DFT results

Calculations on NbO4Sr2 in I4/mmm, No. 139 (uniaxial strain ε = -1% along [110]) with DFT-r2SCAN yield a ⟨ε_⊥⟩ of 0.344 %.